DFT results

1. Y2BiPuO8 in Cmmm: r2SCAN+U formation energy relative to the convex hull 100 meV atom⁻¹, crystallographic density Dx 7.23 g cm⁻³
2. K2Cu(SeO4)2 in P-1: r2SCAN+U formation energy relative to the convex hull 0.0 meV atom⁻¹, crystallographic density Dx 3.06 g cm⁻³
3. RbLiPb2I6 in R3: r2SCAN+rVV10 formation energy relative to the convex hull 60 meV atom⁻¹, E_coh per atom 2.75 eV atom⁻¹, crystallographic density Dx 4.99 g cm⁻³, spin-orbit-corrected formation energy per atom -0.952 eV atom⁻¹
4. NaCdMnCl5 in C2/c: r2SCAN+U+rVV10 formation energy relative to the convex hull 69 meV atom⁻¹, crystallographic density Dx 2.99 g cm⁻³
5. NaAgZnF4 in Imma: DFT (r2SCAN) formation energy relative to the convex hull 48 meV atom⁻¹, E_coh per atom 3.54 eV atom⁻¹, crystallographic density Dx 4.57 g cm⁻³
6. CsCoRuCl6 in C2: r2SCAN+U+rVV10 formation energy relative to the convex hull 57 meV atom⁻¹, crystallographic density Dx 3.21 g cm⁻³
7. Rb5Cr2S6 in C2/c: r2SCAN+rVV10 formation energy relative to the convex hull 68 meV atom⁻¹, E_coh per atom 3.50 eV atom⁻¹, crystallographic density Dx 2.87 g cm⁻³
8. KSrHgSb in F-43m: r2SCAN+rVV10 formation energy relative to the convex hull 11 meV atom⁻¹, E_coh per atom 2.37 eV atom⁻¹, crystallographic density Dx 5.76 g cm⁻³, spin-orbit-corrected formation energy per atom -0.763 eV atom⁻¹